rubidium magnesium scandium telluride RbMgScTe$_3$ (P2$_1$/m, monoclinic); r²SCAN+rVV10; elastic stiffness C46: 3.4 GPa
HfTeSe$_4$ (P2/m, monoclinic), two-dimensional crystal, 4 layers; r²SCAN+D3(BJ); cleavage energy: 0.33 J/m²
intermetallic Ta$_4$Pt$_3$ (P6/mmm, hexagonal); HSE12s+SOC; D(E) averaged from about 0.2 eV below to about 0.2 eV above E$_F$: 0.410 states/eV per atom
YMgIn (P-62m); r²SCAN + spin-orbit coupling (remark: The undoped crystal's own electrons and holes change the coefficient by 10 μV/K or more up to 10²⁰ per cm³ at 300 K, up to 10²¹ at 600 K and up to 10²¹ at 900 K, and the second set's often at heavier doping and lower temperature too. Those values, of which some even have their sign reversed, hang on the overlap, and on giving electrons and holes the same relaxation time. r2SCAN can close a real gap. HSE06 gives these bands no gap); intrinsic a-axis conductivity per unit relaxation time (σ$_a$/τ) at T = 300 K: 33 ×10¹⁸ per Ω m s; intrinsic a-axis conductivity per unit relaxation time (σ$_a$/τ) at T = 600 K: 35 ×10¹⁸ per Ω m s; intrinsic a-axis conductivity per unit relaxation time (σ$_a$/τ) at T = 900 K: 39 ×10¹⁸ per Ω m s; undoped electrical conductivity over relaxation time along the c axis at 300 K: 96 ×10¹⁸ per Ω m s; undoped electrical conductivity over relaxation time along the c axis at 600 K: 94 ×10¹⁸ per Ω m s; undoped electrical conductivity over relaxation time along the c axis at 900 K: 95 ×10¹⁸ per Ω m s